## Os (0001) coating on Sc-ended ScB2 (11−21) (aluminium diboride type)
r2SCAN+rVV10 results
work of interfacial separation per unit area: 3.13 J m-2
work of adhesion Wad (at most 2γ_metal): 3.13 J m-2
wetting angle θ: 98 degrees
interlayer distance at the interface: 1.91 Å